We ran r2SCAN with HSE06 band edges on a C-on-O substitution (C_O) in trilithium niobate [P2/c, No. 13] (Wyckoff site 4g, x = 0.27, y = 0.39, z = 0.5, growth conditions minimizing the defect's E_form) (remark: further charges may be stable) and found that its defect formation energy of the 0 charge state for EF at the valence band edge is 4.91 eV and its defect formation energy of the -1 charge state for EF at the valence band edge is 7.74 eV.

We ran HSE12 on Zn2BC2 [I4/mmm, No. 139] and found that its density of states within about 0.2 eV of the Fermi energy is 0.113 states/eV per atom, its polycrystalline shear modulus in the Voigt-Reuss-Hill approximation is 27.81 GPa, its Hill-averaged Young's modulus is 78.10 GPa, its C11 is 192.2 GPa, its C12 is 117.0 GPa and its C13 is 52.15 GPa.